Simulation summary

| Formula | Symmetry | Functional | E(VB) − E(VB−1) [eV] |
|---|---|---|---|
| monoclinic Cs₂SrCd₂S₄ (cesium strontium cadmium sulfide) | C2/m, No. 12 | r²SCAN+rVV10 | 0.00 |
| K4V2O7 | C2/m | r2SCAN | 0.07 |